Calculated properties

HfSiO4 (Ima2) / DFT (PBE) / unit-cell volume (Z = 4) 610.4 Å³ / volume per atom 25.43 Å³
ordered W0.5Mo0.5Se2 (P-6m2) / rev-vdW-DF2 / unit-cell volume (6 atoms) 124.0 Å³
Ag3In3Sn2 (Pmm2) / DFT (PBE) / unit-cell volume (Z = 1) 192.6 Å³
ZrHfSi2O8 (C222) / DFT (LDA) / unit-cell volume 266.3 Å³ / number of atoms in the cell 24 / volume per atom 11.10 Å³
TiCo2Al (P4/mmm) / DFT (r2SCAN) / unit-cell volume 49.09 Å³ / number of formula units Z 1
AlGaNiPd (P4mm) / DFT (PBEsol) / unit-cell volume 51.91 Å³ / number of formula units Z 1
cubic perovskite SrTaO3 (Pm-3m) / DFT (PBEsol) / unit-cell volume (Z = 1) 65.13 Å³
AgCaP (P-62m) / DFT (r2SCAN) / unit-cell volume 179.5 Å³ / number of formula units Z 3
Ir2CoAl3 (P4/mmm) / MACE-MPA-0 (machine-learned potential) / unit-cell volume 77.93 Å³ / number of formula units Z 1
IrFe3Sc2 (R-3m) / DFT (r2SCAN) / unit-cell volume (hexagonal axes, Z = 3) 274.9 Å³ / volume per atom 15.27 Å³
WP (Fm-3m) / DFT (PBE) / unit-cell volume 122.4 Å³ / number of formula units Z 4 / volume per atom 15.30 Å³
UAs2 (Pnma) / DFT (r2SCAN) / unit-cell volume 266.1 Å³ / number of atoms in the cell 12 / volume per atom 22.17 Å³
Au3ScO6 (P-1) / DFT (r2SCAN) / unit-cell volume (10 atoms) 135.5 Å³
1T-HfS2 / DFT (LDA) / unit-cell volume 62.08 Å³ / number of atoms in the cell 3 / volume per atom 20.69 Å³
ordered Cd0.5Zn0.5Te (R3m) / DFT (r2SCAN) / unit-cell volume (hexagonal axes, 12 atoms) 382.0 Å³
GdCs5S4 (I222) / DFT (PBE) / unit-cell volume (Z = 2) 918.4 Å³